tetragonal Sr-Ca-Tl compound SrCaTl6 (space group P4/mmm) | PBEsol, quasi-harmonic to first order | mean linear thermal expansion at 300 K by PBEsol: 30.9 10⁻⁶/K | mean Grüneisen parameter at 300 K by PBEsol: 2.26 | thermal pressure coefficient at 300 K by PBEsol: 3.35 MPa/K
NdRu2B2 (space group Fddd) | PBEsol, quasi-harmonic to first order | mean linear thermal expansion at 300 K by PBEsol: 5.0 10⁻⁶/K | mean linear thermal expansion from 300 to 1000 K by PBEsol: 6.0 10⁻⁶/K | mean Grüneisen parameter at 300 K by PBEsol: 1.17 | thermal pressure coefficient at 300 K by PBEsol: 2.75 MPa/K
cubic Lu-Cu-Ga compound LuCu4Ga (space group F-43m) | PBEsol, quasi-harmonic to first order | mean linear thermal expansion at 300 K by PBEsol: 14.7 10⁻⁶/K | mean linear thermal expansion from 300 to 1000 K by PBEsol: 15.2 10⁻⁶/K | mean Grüneisen parameter at 300 K by PBEsol: 1.97 | thermal pressure coefficient at 300 K by PBEsol: 5.58 MPa/K
hexagonal zirconium beryllium silicide (ZrBeSi) (space group P6_3/mmc) | PBEsol, quasi-harmonic to first order | mean linear thermal expansion at 300 K by PBEsol: 7.1 10⁻⁶/K | mean linear thermal expansion from 300 to 1000 K by PBEsol: 8.4 10⁻⁶/K | mean Grüneisen parameter at 300 K by PBEsol: 1.35
monoclinic yttrium niobate (space group P2/c) | PBEsol, quasi-harmonic to first order | mean linear thermal expansion at 300 K by PBEsol: 7.6 10⁻⁶/K | mean linear thermal expansion from 300 to 1000 K by PBEsol: 8.9 10⁻⁶/K | mean Grüneisen parameter at 300 K by PBEsol: 1.34 | thermal pressure coefficient at 300 K by PBEsol: 3.49 MPa/K
LuMn2B6 (space group Immm) | PBEsol, quasi-harmonic to first order | mean linear thermal expansion at 300 K by PBEsol: 5.5 10⁻⁶/K | mean linear thermal expansion from 300 to 1000 K by PBEsol: 7.3 10⁻⁶/K | mean Grüneisen parameter at 300 K by PBEsol: 1.23 | thermal pressure coefficient at 300 K by PBEsol: 3.85 MPa/K
hexagonal C1 Lu2 Sb1 (space group P6_3/mmc) | PBEsol, quasi-harmonic to first order | mean linear thermal expansion at 300 K by PBEsol: 9.9 10⁻⁶/K | mean linear thermal expansion from 300 to 1000 K by PBEsol: 10.6 10⁻⁶/K | mean Grüneisen parameter at 300 K by PBEsol: 1.50 | thermal pressure coefficient at 300 K by PBEsol: 2.88 MPa/K
scheelite hafnium germanate | PBEsol, quasi-harmonic to first order | mean linear thermal expansion at 300 K by PBEsol: 4.9 10⁻⁶/K | mean linear thermal expansion from 300 to 1000 K by PBEsol: 6.3 10⁻⁶/K | mean Grüneisen parameter at 300 K by PBEsol: 1.13 | thermal pressure coefficient at 300 K by PBEsol: 3.29 MPa/K | thermal expansion along a at 300 K by PBEsol: 3.8 10⁻⁶/K | thermal expansion along b at 300 K by PBEsol: 3.8 10⁻⁶/K